DFT results

compound; space group; system; functional; remark; result
Pb2SnSe3; Imm2; -; DFT (PBEsol); -; "calculated density 7.694 g/cc; avg. NN distance r_NN 2.976 Å; cell parameter a 4.278 Å; lattice constant b 18.15 Å; c 4.281 Å; mean Se-site bond distance (CN = 6) 3.026 Å"
Ir3Si4; Pnma; -; DFT (r2SCAN); -; E_f -0.71 eV atom⁻¹
C12H14N4S2; P-1; -; r2SCAN+rVV10; -; "conduction-band density-of-states effective mass 6.7 m_0; effective density of states for electrons at T = 300 K 4.3e+20 per cm³; splitting between the lowest and second-lowest conduction bands 0.17 eV; effective mass (holes) 2.2 m_0; valence-band density-of-states effective mass 4.6 m_0; effective DOS N_v (T = 300 K) 2.5e+20 per cm³"
Ca2Mg(PO4)2·2H2O; P-1; -; DFT (r2SCAN); -; "Froehlich coupling parameter of the electron polaron 2.50; binding energy of the electron polaron 186 meV; conduction-band polaron mass 0.81 m_0; Fröhlich α (holes) 6.62; effective LO phonon energy ħω_LO 72 meV"
Bi2O2Te; I4/mmm; -; PBEsol+D3; -; calculated bandgap energy 0.00 eV
MgZn2O3; Cc; -; r2SCAN + SOC; -; "spin-splitting energy ΔE (VB) 0.00 meV; CB spin splitting 0.00 meV"
MgB2C2; Cmce; -; r2SCAN + SOC; The undoped crystal's own electrons and holes change the coefficient by 10 μV/K or more up to 10¹⁸ per cm³ at 900 K, and the second set's often at heavier doping and lower temperature too. Those values hang on the gap, and on giving electrons and holes the same relaxation time. r2SCAN usually makes a gap too narrow. HSE06 gives these bands a gap of 1.85 eV; "S_a (undoped, 600 K) -121 μV K⁻¹; S_a (undoped, 900 K) -59 μV K⁻¹; thermopower S (undoped, b direction, 600 K) 350 μV K⁻¹; thermopower S (undoped, b direction, 900 K) 252 μV K⁻¹; c-axis Seebeck coefficient α_c (undoped, T = 600 K) -1093 μV K⁻¹; c-axis Seebeck coefficient α_c (undoped, T = 900 K) -699 μV K⁻¹"
Ag3Au4Ga; Immm; -; DFT (r2SCAN); -; DOS(E_F) (with SOC) 0.28 per eV per atom
Sb2Te3; C2/m; Zr on Sb's site, site 4i at 0.24 0 0.68, in the growth that favours it most; r2SCAN+rVV10 with HSE06 band edges; further charges may be stable; defect formation energy E^f for a mid-gap Fermi level 0.55 eV
Cr(110)/graphite-type C(0001) interface; -; -; r2SCAN+rVV10; -; interface distance d_int 2.21 Å
ZrNbW4; F-43m; -; DFT (r2SCAN); -; calculated bandgap energy 0.00 eV
RbKLi2Se2; P4mm; -; PET-OMat-S+D3(BJ) (machine-learned potential); without LO-TO splitting; highest Γ-point phonon frequency 367 cm^-1
famatinite Cu3SbS4; -; -; PBEsol + SOC; -; "critical temperature for superconductivity with Coulomb parameter μ* = 0.10 0.00 K; critical temperature for superconductivity with Coulomb parameter μ* = 0.16 0.00 K"
C28H24N6; P-1; -; r2SCAN+rVV10 shifted to the HSE06 gap; -; "direct absorption edge (α = 1 μm⁻¹) 3.89 eV; calculated offset of the absorption onset above the band gap 0.01 eV; direct absorption edge (α = 10 μm⁻¹) 3.95 eV; direct absorption coefficient at 589 nm 0.00 per μm; limiting efficiency of a 0.5-micrometre-thick solar cell based on the direct absorption spectrum 0.1 %"
orthorhombic tridymite (SiO2); C2221; +2% uniaxial strain along [100]; DFT (PBEsol); doubtful; harmonic average of the effective mass of holes over crystal directions 2.211 m_0
ScMgZrAg; P4mm; -; DFT (r2SCAN); -; "elastic stiffness C11 122 GPa; elastic stiffness C12 32.4 GPa; elastic stiffness C13 55.5 GPa; elastic stiffness C33 102 GPa; elastic stiffness C44 47.8 GPa; elastic stiffness C66 19.3 GPa"